Calculated properties

Compound; Space group; System; Functional; Remark; Result
RhZnTi₄; P4/nmm, no. 129; -1.5% [110] uniaxial strain; r2SCAN; -; V/N 15.6 Å3/atom
cubic Mg₂Si (111) on top of cubic Rb₂PtCl₆ (111); -; -; r2SCAN+rVV10; -; "work of separation 0.627 J/m²; shortest nearest-neighbour distance across the interface 2.32 Å"
SnPd₆Ba₂Ge; C2/m, no. 12; -; r2SCAN; -; "principal component of the electric field gradient at the germanium site -10.7 ×10²¹ V/m²; asymmetry parameter η of the Ge EFG tensor 0.21; Ge quadrupolar coupling constant C_Q (absolute value) 50.8 MHz; max. NQR freq. (Ge) 8.44 MHz"
Os2Al3; I4/mmm; -; r2SCAN; -; "elastic constant C11 381 GPa; elastic constant C12 146 GPa; elastic constant C13 140 GPa; elastic constant C33 364 GPa; elastic constant C44 134 GPa; elastic constant C66 156 GPa"
NbTl₃O₄; Imm2, no. 44; -; r2SCAN; -; energy spacing of the two uppermost valence bands 0.92 eV
PuCeO₅; C2/c, no. 15; -; HSE06; -; calculated smallest valence-to-conduction band separation at the same k-point 2.36 eV
Co₂Zr₂Sc₃; C2/m, no. 12; -; PBEsol; -; V/N 18.7 Å3/atom
Ni₂ScCaP₂; P3̄m1, no. 164; -; r2SCAN; -; V/N 16.2 Å3/atom
Ir₅TaTi₆; Immm, no. 71; -; r2SCAN; -; density of states at the Fermi level 0.45 per eV per atom
full-Heusler Co₂MnGe (100) on top of L-Mg₂NF (001); -; -; r2SCAN+rVV10; this method failed a lab check: work of separation; work of separation 2.33 J/m²
SbP₄O₁₂; C2/c, no. 15; -; r2SCAN; -; "hole effective mass m_h* at 21° from the (001) normal 18 m₀; m_h* along b 40 m₀; [101̄] hole mass 48 m₀"
Al₈NiCoPt₂Ru₄; I4/mmm, no. 139; -; PET-OMat-S (machine-learned potential); -; "Hill-averaged shear modulus G_H 96.11 GPa; Hill Young's modulus E_H 245.2 GPa; highest zone-center phonon frequency of the computed cell 380.9 cm-1; enthalpy of mixing ΔH_mix from the P4/mmm end members Ru₂PtCoAl₄ and Ru₂PtNiAl₄ -2.141 meV atom⁻¹; VRH Poisson's ratio 0.276; longitudinal sound velocity v_l (polycrystalline) 5.969 km s⁻¹"
Y3Zn4Sn2; C2/m; -; r2SCAN; -; "reflectance at 450 nm 46 %; reflectance at 550 nm 48 %; reflectance at 633 nm 52 %; reflectance at 650 nm 52 %"
Cu₂TlSe₂; I4/mmm, no. 139; -; Meep, on r2SCAN+rVV10; -; "extinction ratio of the wire grid at 365 nm 28.2 dB; transmittance of the wire-grid polariser at a wavelength of 365 nm 66 %"
langbeinite-type Be₃Ca₂Cs₂F₁₂; -; -; r2SCAN; -; heat of formation -3.69 eV/atom
AcTl₃Sb₂Te₆; C2/m, no. 12; -; r2SCAN+rVV10; -; V/N 35.5 Å3/atom
Al₂NiRu₂; I4mm, no. 107; -1.2% [001] uniaxial strain; PET-OMat-S (machine-learned potential); -; "strain energy E_s 0.880 meV atom⁻¹; applied uniaxial stress (σ > 0 for tension) -1.743 GPa"
Pu₂MgK₂Se₆; C2/m, no. 12; -; r2SCAN+rVV10 shifted to the HSE06 gap; -; "n(0) 2.52; high-frequency dielectric constant 6.33; index of refraction n for 589 nm light 2.60; zero-frequency electronic birefringence Δn(0) 0.543; birefringence Δn at 589 nm 0.474; direct absorption edge (α = 1 μm⁻¹) 1.50 eV"
Sn₄IrRhCa₂; Amm2, no. 38; -; r2SCAN; -; "imaginary part of the interband dielectric function at 0.5 eV 47; imaginary part of the interband dielectric function at 0.75 eV 28; imaginary part of the interband dielectric function at 1 eV 18; imaginary part of the interband dielectric function at 1.25 eV 23; imaginary part of the interband dielectric function at 1.5 eV 18; imaginary part of the interband dielectric function at 2 eV 14"
CeBr₃; Cmcm, no. 63; -; r2SCAN+rVV10; -; V/N 30.1 Å3/atom
Sb₄SeTe₅; Imm2, no. 44; -; r2SCAN+rVV10; doubtful: it includes the strain energy of another functional's geometry; heat of formation 0.02 eV/atom
TiBa₄N₄; P1̄, no. 2; O(N) center, 2i, frac. coords. 0.46 0.18 0.13, atomic μ fixed by the host's decomposition phases; r2SCAN with HSE06 band edges; further charges may be stable; defect formation energy at the valence band maximum (q = 0) 0.74 eV
ZrCuNaTeSe₂; Cmcm, no. 63; -; r2SCAN; -; "imaginary part of the interband dielectric function at 0.5 eV 1.3; imaginary part of the interband dielectric function at 0.75 eV 1.1; imaginary part of the interband dielectric function at 1 eV 2.1; imaginary part of the interband dielectric function at 1.25 eV 2.7; imaginary part of the interband dielectric function at 1.5 eV 4.7; imaginary part of the interband dielectric function at 2 eV 9.2"
ZnI2; P-3m1; -; HSE06+D3; -; V/N 33.0 Å3/atom